Calculated properties

M-type LuTaO4 | DFT-LDA | calculated widest gap near the Fermi level: 3.972 eV | calculated gap between filled and empty levels: 3.972 eV
Cd2 Hg1 S3 [#8], Zn substitutional on Cd (Zn_{Cd}) (site 4 of 4), on 1 of 12 sublattice sites | hybrid DFT (HSE06) | calculated widest gap near the Fermi level: 1.488 eV | calculated gap between filled and empty levels: 1.488 eV
Ba2 Br2 C1 N2 [#12] | PBEsol+D3 | calculated widest gap near the Fermi level: 3.997 eV | calculated gap between filled and empty levels: 3.997 eV
In1 Se3 Y1 [#161], neutral Se vacancy (V_{Se}), 30-atom simulation cell | hybrid DFT (HSE06) | calculated widest gap near the Fermi level: 1.613 eV | calculated gap between filled and empty levels: 1.613 eV
Ga1 O2 Tl1 [#46], Pb substitutional on Tl (Pb_{Tl}), on 1 of 8 sublattice sites | hybrid DFT (HSE06) | calculated widest gap near the Fermi level: 3.021 eV | calculated gap between filled and empty levels: 0.000 eV
Ge2 Si3 Sn1 [#119] | rSCAN | calculated widest gap near the Fermi level: 0.381 eV | calculated gap between filled and empty levels: 0.381 eV
Ba2Cd2Sb3 [C2/m] | hybrid DFT (HSE06) | calculated widest gap near the Fermi level: 0.514 eV | calculated gap between filled and empty levels: 0.514 eV
Na1 O8 Rb3 W2 [#164], Mo substitutional on W (Mo_{W}), on 1 of 6 sublattice sites | hybrid DFT (HSE06) | calculated widest gap near the Fermi level: 6.426 eV | calculated gap between filled and empty levels: 6.426 eV
4H-ZnS [P63mc], C substituting for Zn (site 2 of 2), 1 in 16 | revPBE0 | calculated widest gap near the Fermi level: 2.484 eV | calculated gap between filled and empty levels: 2.484 eV; vs experimental value: undoped ZnS (4H, P63mc): band gap = 3.85 eV
La3 Mn2 O14 Sb3 [#166], Al substitutional on Mn (Al_{Mn}) (8-fold site), on 1 of 4 sublattice sites | r²SCAN+rVV10 (remark: doubtful: the moment doesn't fit the electron count, so bands are partly filled on this k-mesh) | calculated widest gap near the Fermi level: 0.736 eV | calculated gap between filled and empty levels: 0.000 eV
olivine CoPO4, As substitutional on P (As_{P}), 25% As substitution | hybrid DFT (HSE06) (remark: not the ground state) | calculated widest gap near the Fermi level: 2.807 eV | calculated gap between filled and empty levels: 2.807 eV | net spin moment of the cell: 16 μB | largest spin moment on one atom: 3.178 μB
As1 In3 Te4 Zn1 [#1], Al substitutional on Zn (Al_{Zn}), on 1 of 4 sublattice sites | DFT (PBEsol) | calculated widest gap near the Fermi level: 0.579 eV | calculated gap between filled and empty levels: 0.000 eV
CuAu-type CuInS2, Sb substitutional on In (Sb_{In}), 6.25% Sb substitution | B1WC (remark: doubtful: the k-points may have missed a band edge, or a crossing of bands) | calculated widest gap near the Fermi level: 1.238 eV | calculated gap between filled and empty levels: 1.238 eV; vs experimental value: undoped CuInS2 (phase not stated): band gap = 1.45 eV (photocathode material)
Al2 Cl1 I1 Te2 [#8], Hg substitutional on Al (Hg_{Al}) (next to 1 Cl), on 1 of 12 sublattice sites | HSE06+D3(BJ) | calculated widest gap near the Fermi level: 1.715 eV | net spin moment of the cell: 1 μB | largest spin moment on one atom: 0.515 μB
In2PSb [Pm] | PBE0 | calculated widest gap near the Fermi level: 0.944 eV | calculated gap between filled and empty levels: 0.944 eV
Al4 As5 Ga3 P2 [#160], neutral Al-on-Ga antisite defect (Al_{Ga}) (site 1 of 3), 56-atom simulation cell | HISS | calculated widest gap near the Fermi level: 1.989 eV | calculated gap between filled and empty levels: 1.989 eV
Ca2 S4 Si1 [#70], Na substitutional on Ca (Na_{Ca}), on 1 of 8 sublattice sites | MS0 (remark: doubtful: the moment doesn't fit the electron count, so bands are partly filled on this k-mesh) | calculated widest gap near the Fermi level: 3.301 eV | calculated gap between filled and empty levels: 0.000 eV
chalcopyrite AgAlTe2, Cr substitutional on Ag (Cr_{Ag}), on 1 of 8 sublattice sites | HISS | calculated widest gap near the Fermi level: 2.057 eV | calculated gap between filled and empty levels: 2.057 eV | net spin moment of the cell: 5 μB | largest spin moment on one atom: 4.394 μB; vs experimental value: undoped AgAlTe2 (chalcopyrite, I-42d): band gap = 2.27 eV (300 K)
LaBiO3 [R-3], neutral Bi-on-La antisite, 30-atom cell | hybrid DFT (HSE06) | calculated widest gap near the Fermi level: 3.696 eV | calculated gap between filled and empty levels: 3.696 eV
Cl3 Rb1 [#166], Se substitutional on Cl (Se_{Cl}) (4-fold site), on 1 of 24 sublattice sites | DFT (PBEsol) | calculated widest gap near the Fermi level: 1.711 eV | calculated gap between filled and empty levels: 0.000 eV
Ge1 O2 Sn1 [#129], neutral H in an interstitial position (H_{i}), 32-atom simulation cell | r²SCAN+rVV10 | calculated widest gap near the Fermi level: 0.860 eV | calculated gap between filled and empty levels: 0.000 eV
Ca1 O5 Te1 Zn1 [#15] | DD-RSH-CAM | calculated widest gap near the Fermi level: 5.628 eV | calculated gap between filled and empty levels: 5.628 eV
HfTi2SiO8 [Imm2], neutral Ti vacancy (site 2 of 2), 48-atom cell | hybrid DFT (HSE06) | calculated widest gap near the Fermi level: 2.160 eV | calculated gap between filled and empty levels: 1.006 eV | net spin moment of the cell: 4 μB
Li1 Rh1 Sn1 Zr1 [#216], Ni substitutional on Rh (Ni_{Rh}), on 1 of 8 sublattice sites | r²SCAN+rVV10 | calculated widest gap near the Fermi level: 1.153 eV | calculated gap between filled and empty levels: 0.000 eV